Calculated properties

Within TM, Ag4CaAs2 in R-3m is found to have a volume of 19 Å³ per atom.
Within r2SCAN, Ca2YbBN3 in P4/mmm is found to have a volume of 14 Å³ per atom.
Ga2PN in P4/mmm ((001) biaxial strain, ε = +1.2%) was studied in PET-OMAD-S (machine-learned potential), where its volume equals 13 Å³ per atom.
CsHg2TlTe4 in I222 was studied in LAK, where its volume equals 45 Å³ per atom.